{"compound": "ScTi₂", "space_group": "P6̄2m, #189", "method": "DFT-r2SCAN", "volume [Å³ per atom]": 20}
{"compound": "CsSmCdSe₃", "space_group": "Cmcm, #63", "method": "r2SCAN+rVV10", "rms displacement at 298 K (Cs, a) [Å]": 0.142, "rms displacement at 298 K (Cs, b) [Å]": 0.132, "rms displacement at 298 K (Cs, c) [Å]": 0.193, "rms displacement at 298 K (Sm, a) [Å]": 0.091, "rms displacement at 298 K (Sm, b) [Å]": 0.129, "rms displacement at 298 K (Sm, c) [Å]": 0.095}
{"compound": "sapphire (Al₂O₃)", "system": "Mg–Cu complex (Mg_Al–Cuᵢ)", "method": "DFT-r2SCAN", "remark": "Mg_Al–Cu_i(+2) can rearrange into a lower defect; Mg_Al–Cu_i can rearrange into a lower defect", "binding energy (positive if they attract) (Mg_Al(-1) + Cu_i(+3) → Mg_Al–Cu_i(+2)) [eV]": 1.66}
{"compound": "PaNH2", "space_group": "Pmmn", "method": "DFT-r2SCAN", "electron density of states mass [m_e]": 4.3, "effective density of conduction states at 300 K [per cm³]": 2.2e+20, "distance to the next conduction band [eV]": 0.08, "hole mass [m_e]": 0.41, "hole density of states mass [m_e]": 0.70, "effective density of valence states at 300 K [per cm³]": 1.5e+19}
{"compound": "RuCuBi2O6", "space_group": "R3", "method": "DFT-PBEsol", "remark": "not the ground state; doubtful: the cell's symmetry or starting geometry may have kept it from a lower structure", "lowest optical phonon at the zone centre (negative if imaginary) [cm⁻¹]": 83.14}
{"compound": "PbCdMnCl6", "space_group": "P-31c", "method": "r2SCAN+U+rVV10 shifted to the HSE06 gap", "refractive index at long wavelengths": 1.93, "electronic permittivity": 3.71, "refractive index at 589 nm": 1.98, "birefringence at long wavelengths": 0.010, "birefringence at 589 nm": 0.010, "Abbe number": 25}
{"compound": "sulvanite Cu₃VS₄", "system": "vanadium on the Cu site", "method": "r2SCAN with HSE06 band edges", "zero phonon line (electron capture at charge +1) [eV]": 1.18, "relaxation energy (electron capture at charge +1) [eV]": 0.07, "emission peak if radiative (electron capture at charge +1) [eV]": 1.10, "emission width at 300 K (electron capture at charge +1) [eV]": 0.14}
{"compound": "Hf₃Cu₂Ga₄", "space_group": "C2/m, #12", "method": "DFT-r2SCAN", "plasma frequency [eV]": 3.75, "rms Fermi velocity [×10⁵ m/s]": 4.86, "resistivity times mean free path [×10⁻¹⁶ Ω m²]": 17.9, "lowest plasma frequency [eV]": 3.01, "highest plasma frequency [eV]": 4.64, "resistivity times mean free path along best axis [×10⁻¹⁶ Ω m²]": 13.1}
{"compound": "epsilon-Ag₃Sn", "method": "DFT-r2SCAN", "highest mode slope [cm-1/GPa]": 4.5, "highest mode Gruneisen parameter": 2.60, "least Gruneisen parameter of modes from 50 cm-1": 2.4, "bulk modulus [GPa]": 89}
{"compound": "Hf₂PtAl₃", "space_group": "Cmmm, #65", "method": "r2SCAN+SOC", "volume [Å³ per atom]": 17}
{"compound": "B₇NAs₆", "space_group": "I4̄m2, #119", "method": "mTASK", "mean electron mass [electron masses]": 0.30}
{"compound": "Ti₃B₃N", "space_group": "Cmcm, #63", "method": "DFT-r2SCAN", "resistivity times mean free path along worst axis [×10⁻¹⁶ Ω m²]": 32.6}
{"compound": "Sr₂AgHg", "space_group": "Amm2, #38", "method": "DFT-r2SCAN", "daylight through a 10 nm film [%]": 54, "width of hyperbolic range [eV]": 0.00, "mean interband ε2 from 800 to 2500 nm": 36}
{"compound": "Ag₂BaSnSe₄(001) deposited on sodium bromide (110)", "method": "r2SCAN+rVV10", "work of separation [J/m²]": 0.30, "shortest distance across [Å]": 2.98, "interface dipole [eV]": 0.97}
{"compound": "C12H16AuS8", "space_group": "P1", "method": "r2SCAN+rVV10", "interband ε2 (3 eV)": 0.67, "interband ε2 (5 eV)": 1.6}
{"compound": "SrPtGe₂Si", "space_group": "I4mm, #107", "method": "DFT-r2SCAN", "remark": "metallic, and in good metals electrons carry most of the heat", "electronic thermal conductivity by Wiedemann Franz at 300 K [W/(m K)]": 37, "bulk over shear modulus": 2.14, "longitudinal sound speed [km/s]": 4.49, "transverse sound speed [km/s]": 2.41, "mean sound speed [km/s]": 2.69, "Debye temperature [K]": 296, "minimum lattice thermal conductivity [W/(m K)]": 0.71}